Formula	Space group	System	Method	Remark	Result
B2 Co1 Fe5 Sc2	P4/mbm	-	DFT (r2SCAN)	-	site moments (Sc) -0.38 μB; site moments (Co) 1.89 μB; site moments (B) -0.18 μB
RbAuS3	C2/c	-	r2SCAN + spin-orbit coupling	-	r2SCAN gap with the coupling 2.11 eV
Cu1 Ge2 Rh1 Sr1	I-4m2	-	DFT (r2SCAN)	-	mean Bader basin volume (Sr) 18.0 Å³; mean Bader basin volume (Rh) 20.8 Å³; mean Bader basin volume (Cu) 15.0 Å³; mean Bader basin volume (Ge) 20.4 Å³
Y6GeC2S3	C2/m	-	DFT (r2SCAN)	-	elastic constant (C44) 87.4 GPa; elastic constant (C55) 65.7 GPa; elastic constant (C66) 58.0 GPa; elastic constant (C15) 10.4 GPa; elastic constant (C25) -3.4 GPa; elastic constant (C35) -2.4 GPa
hexagonal graphite (carbon)	-	Co at a substitutional site (site 1 of 2), doped with 3.57% cobalt	PBEsol+DMFT	-	largest lasting moment of a d shell in the paramagnet 0.440 μB; largest instantaneous moment of a d shell 1.401 μB
Ge1 Pt4 Si3	Pm	-	DFT (r2SCAN)	-	unscreened plasma energy of free electrons 4.66 eV; least unscreened plasma energy over polarisations 4.37 eV; lowest plasmon 20.04 eV; sunlight absorbed by an opaque piece 50 %; daylight through a 10 nm film 28 %; width of hyperbolic range 0.00 eV
Mn1 O6 Sn1 Zn2	P2221	-	r2SCAN+U+rVV10	-	formation energy -1.80 eV per atom
Si1 Sn2 Zr6	P-62m	-	DFT (r2SCAN)	-	states at Fermi level with spin-orbit coupling 0.38 per eV per atom
Mg1 Pd12 Y3	P4/mmm	-	DFT (r2SCAN)	-	mean interband ε2 from 800 to 2500 nm 16
Au1 Se2 Y1	Pmn21	-	r2SCAN+rVV10 and r2SCAN	-	strongest Raman line 125 cm-1; strongest Raman line percent of area 23; strongest Raman line efficiency 1800 ×10⁻⁹ per cm per sr; total Raman efficiency 8000 ×10⁻⁹ per cm per sr; mean electronic permittivity 8.52
As1 Ca1 Ni4 P2	P4/mmm	-	DFT (PBEsol)	-	bulk modulus 145 GPa
Al1 Fe1 Ge1	P42/mmc	-	DFT (r2SCAN)	-	volume 14.4 Å³ per atom
Na2 P1 Se4 Tl1	I-42m	-	AK13	doubtful	hole mass (harmonic mean over directions) 1.857 m_e
Ge3 La1 Ti1	P63/mmc	-	HSE06 + spin-orbit coupling	-	undoped Seebeck coefficient (a, 300 K) -17 μV/K; undoped Seebeck coefficient (a, 600 K) -22 μV/K; undoped Seebeck coefficient (a, 900 K) -25 μV/K; undoped Seebeck coefficient (c, 300 K) 2 μV/K; undoped Seebeck coefficient (c, 600 K) 2 μV/K; undoped Seebeck coefficient (c, 900 K) 0 μV/K
Am1 Cr1 O6	C2	-	r2SCAN+rVV10	-	electron mass within layers 6.3 m_e; electron density of states mass 5.0 m_e; effective density of conduction states at 300 K 2.8e+20 per cm³; distance to the next conduction band of its spin 0.56 eV; distance to the conduction bottom of the other spin 0.90 eV; hole mass 6.5 m_e
Cr2 Ni1 O6 Ti1	R3	-	r2SCAN+U	-	isochoric specific heat at 298 K 0.593 J/(g K)
Ag4 Al1 Sr2 Zn3	P-4m2	-	DFT (r2SCAN)	-	states at the Fermi level per eV per atom of its element (Sr 4d) 0.62; states at the Fermi level per eV per atom of its element (Ag 4d) 0.042; states at the Fermi level per eV per atom of its element (Zn 3d) 0.005; states at the Fermi level per eV per atom of its element (Al 3p) 0.82
B1 Ni2 O6 V1	Pnma	-	r2SCAN+U	-	electron mass (along c) 6.3 m_e; electron mass (along b) 27 m_e; electron mass (along a) 40 m_e
Rh4 Y3	R-3	-	DFT (r2SCAN)	-	plasma frequency 2.75 eV; rms Fermi velocity 3.18 ×10⁵ m/s; resistivity times mean free path 23.0 ×10⁻¹⁶ Ω m²; lowest plasma frequency 2.72 eV; highest plasma frequency 2.77 eV; resistivity times mean free path along best axis 22.9 ×10⁻¹⁶ Ω m²
C1 N7 Ti8	Fm-3m	temp. 300 K	DFT (r2SCAN)	-	median free path (heat carriers) 240 nm; median speed (heat carriers) 5.7 km/s; median lifetime (heat carriers) 30 ps
BaSrNi4Sn2	P-6m2	-	DFT (r2SCAN)	-	formation energy -0.31 eV per atom
Ba2Ca2P2S	I4/mmm	holes	r2SCAN + spin-orbit coupling	The undoped crystal's own electrons and holes change the coefficient by 10 μV/K or more up to 10¹⁹ per cm³ at 900 K, and the second set's often at heavier doping and lower temperature too. Those values hang on the gap, and on giving electrons and holes the same relaxation time. r2SCAN usually makes a gap too narrow. HSE06 gives these bands a gap of 1.13 eV	Seebeck coefficient at 600 K (doping 1e+18 per cm³) 636 μV/K; Seebeck coefficient at 600 K (doping 1e+19 per cm³) 444 μV/K; Seebeck coefficient at 600 K (doping 1e+20 per cm³) 250 μV/K; Seebeck coefficient at 600 K (doping 1e+21 per cm³) 93 μV/K
Ag2 F2 S1 Se1 Sr2	P4/nmm	-	DD-RSH-CAM with spin-orbit coupling	-	theoretical band gap 2.64 eV
As1 Cu1 Na2	Cmcm	-	r2SCAN+rVV10	-	density 3.76 g/cm³; energy above competing phases -28 meV/atom; cohesive energy 2.81 eV/atom